First-principles data

## Ba3In2 in C2/c, monoclinic
r²SCAN results
DOS at the Fermi level: 0.68 per eV per atom

## Ba3Au2Zn2Sb4 in P-3m1, trigonal
r²SCAN+rVV10 results
DOS at the Fermi level: 0.038 per eV per atom

## Ca2Au9Sn in R-3m, rhombohedral
r²SCAN results
DOS at the Fermi level: 0.28 per eV per atom

## Sc2RuPt in P4/mmm, tetragonal
r²SCAN results
DOS at the Fermi level: 0.25 per eV per atom

## Ba8NSe3S3 in R-3m
r²SCAN+rVV10 results
DOS at the Fermi level: 0.14 per eV per atom

## CuGaTiTe3 in P21/m, monoclinic
r²SCAN+rVV10 results
DOS at the Fermi level: 0.10 per eV per atom

## Sc2Zn15Ga2 in R-3m
r²SCAN results
DOS at the Fermi level: 0.24 per eV per atom

## Ca3RuO6 in P21/c, monoclinic
r²SCAN results
DOS at the Fermi level: 0.38 per eV per atom

## YMg4Ag5 in P4/mmm, tetragonal
r²SCAN results
DOS at the Fermi level: 0.36 per eV per atom

## La3Bi2Te in Immm, orthorhombic
r²SCAN+rVV10 results
DOS at the Fermi level: 0.36 per eV per atom

## Sr2MgIrGa2 in Ibam, orthorhombic
r²SCAN results
DOS at the Fermi level: 0.55 per eV per atom

## Tb6FeBi2 in P-62m, hexagonal
r²SCAN+rVV10 results
DOS at the Fermi level: 0.59 per eV per atom

## HfTiIrPd in F-43m, cubic
r²SCAN results
DOS at the Fermi level: 0.88 per eV per atom

## Zr3Ni12Al in P4/mmm
r²SCAN results
DOS at the Fermi level: 0.31 per eV per atom

## Lu2Sc3S6 in C2/m
r²SCAN results
DOS at the Fermi level: 0.42 per eV per atom

## CaNiIrGa2 in I-4m2
r²SCAN results
DOS at the Fermi level: 0.42 per eV per atom

## ScNiAuIn in F-43m, cubic
r²SCAN results
DOS at the Fermi level: 0.55 per eV per atom

## Sc2In in P63/mmc
r²SCAN results
DOS at the Fermi level: 0.88 per eV per atom

## La3ScSb2 in Immm, orthorhombic
r²SCAN+rVV10 results
DOS at the Fermi level: 0.87 per eV per atom

## Pt2SbTe in R3m, rhombohedral
r²SCAN+rVV10 results
DOS at the Fermi level: 0.41 per eV per atom

## Cu3Au-type Mn3Sb
r²SCAN results
DOS at the Fermi level: 0.75 per eV per atom

## LaFe5Al7 in Imm2, orthorhombic
r²SCAN results
DOS at the Fermi level: 0.51 per eV per atom

## NdRhSi2 in Cmcm, orthorhombic
r²SCAN results
DOS at the Fermi level: 0.44 per eV per atom

## MnCr2Te4 in Fd-3m
r²SCAN+rVV10 results
DOS at the Fermi level: 0.072 per eV per atom

## Sr2PdAg3Ga4 in P-4m2, tetragonal
r²SCAN results
DOS at the Fermi level: 0.50 per eV per atom

## Y5Pd2Sb in I4/mcm, tetragonal
r²SCAN results
DOS at the Fermi level: 0.63 per eV per atom

## CaRhB in P4/nmm, tetragonal
r²SCAN+rVV10 results
DOS at the Fermi level: 0.17 per eV per atom

## Hf3TiCu2 in P4mm, tetragonal
r²SCAN results
DOS at the Fermi level: 0.49 per eV per atom

## Ag2InBi2 in P21/m, monoclinic
r²SCAN+rVV10 results
DOS at the Fermi level: 0.33 per eV per atom

## Ca4Cu5Sn3 in Cm
r²SCAN results
DOS at the Fermi level: 0.30 per eV per atom

## AuZnIn in F-43m
r²SCAN results
DOS at the Fermi level: 0.33 per eV per atom

## Ca5Mg4In in P4/mmm, tetragonal
r²SCAN results
DOS at the Fermi level: 0.72 per eV per atom